Computed values

formula  space group  theory  σ (anharmonicity, no ZPM, 600 K, SCPH, r²SCAN+U-corrected potential)  static frequency ω of the lowest-lying zone-boundary phonon that doubles the unit cell, calculated by SCPH at 600 K with a potential corrected to the r2SCAN+U level [cm⁻¹]  lowest zone-center optical mode's static frequency at 600 K from SCPH with an MLIP corrected to r2SCAN+U [cm⁻¹]  static phonon frequency ω of the lowest-lying q = 0 optical mode, if polar, calculated by SCPH at 600 K with a potential corrected to the r2SCAN+U level [cm⁻¹]  static ω_min in the supercell (SCPH, 600 K, r2SCAN+U-corrected MLIP) [cm⁻¹]  S_vib at 600 K (SCPH, r2SCAN+U-corrected MLIP) [J/(mol K)]
WSi2O6  C2/c  self-consistent phonons (a learned potential corrected by r2SCAN+U, on DFT's structure as the potential relaxed it when warm)  0.28  48  108  108  48  259.2